Computed values

With r²SCAN, we obtain for MnSc₂ZrS₆ in R3, no. 146 an energy above hull (E_hull) of 56 meV per atom, a cohesive energy of 5.28 eV/atom and a crystallographic density Dx of 3.39 g/cm³.
With HSE06, we obtain for Rb₂Pa(BO₃)₂ in R3̄m, no. 166 a calculated band gap Eg of 2.84 eV.
Calculations on Ca₃Pt₃Ga₈ in Immm, no. 71 with r²SCAN yield a calcium 3d density of states at the Fermi energy per eV per calcium atom of 0.23, a platinum 5d density of states at the Fermi energy per eV per platinum atom of 0.22, a gallium 4s density of states at the Fermi energy per eV per gallium atom of 0.036 and a gallium 4p density of states at the Fermi energy per eV per gallium atom of 0.29.
With r2SCAN+rVV10 and r2SCAN, we obtain for Ba3Hf2Se7 in I4/mmm a dominant Raman mode frequency of 217 cm-1, a % of total integrated Raman intensity in the dominant peak of 49, a Raman efficiency of the strongest peak of 970 ×10⁻⁹ per cm per sr, a Raman efficiency (total) of 2000 ×10⁻⁹ per cm per sr and an average electronic dielectric constant of 7.90.
With r²SCAN, we obtain for PbZnP₂O₇ in P2₁/c, no. 14 a Fröhlich coupling constant α for electrons of 4.63, a stabilisation energy of the electron polaron of 219 meV, a conduction-band polaron mass of 3.7 m_0 and an average LO phonon energy of 44 meV.
With SevenNet-0 (machine-learned potential), we obtain for MgVIrZn in F4̄3m, no. 216 a V/N of 14.7 Å^3/atom.
With r²SCAN, we obtain for Y₃Cu₂Zn₄ in C2/m, no. 12 an average Bader volume of Y of 16.2 Å³, an average Bader volume of Cu of 20.8 Å³ and an average Bader volume of Zn of 21.1 Å³.
With r2SCAN+U, we obtain for Bi₂FeTiO₆ in P2₁/c, no. 14 an energy above hull (E_hull) of 49 meV per atom, a crystallographic density Dx of 8.31 g/cm³ and an E_form (SOC) of -1.861 eV/atom.